DFT results

ordered In2.5Ga0.5S4 [I-4, No. 82] was studied in r2SCAN, where its volume of the conventional unit cell (28 atoms) equals 656.3 Å³.
ScTiRu [P-62m, No. 189] was studied in r2SCAN, where its volume of the conventional unit cell (Z = 3) equals 159.8 Å³.
Within r2SCAN, Li2ZnSi [P63/mmc, No. 194] is found to have a volume of the conventional unit cell of 124.9 Å³ and a number of formula units Z of 2.
Within PBEsol+D3, ordered GaP0.25As0.75 [Pm, No. 6] is found to have a volume of the conventional unit cell of 176.7 Å³ and a number of atoms in the cell of 8.
Within PBEsol, Li3NbS4 [P-43m, No. 215] is found to have a volume of the conventional unit cell (8 atoms) of 217.2 Å³ and a volume per atom of 27.15 Å³.
Within HSEsol, MgIn2Te4 [I-4, No. 82] is found to have a volume of the conventional unit cell of 483.8 Å³ and a number of atoms in the cell of 14.
Cd6S2SeTe3 [Cm, No. 8] was studied in Stillinger-Weber (force field), where its volume of the conventional unit cell (24 atoms) equals 711.3 Å³.
Within r2SCAN, Gd7YMo12O48 [Cm, No. 8] is found to have a volume of the conventional unit cell of 2351 Å³ and a number of atoms in the cell of 136.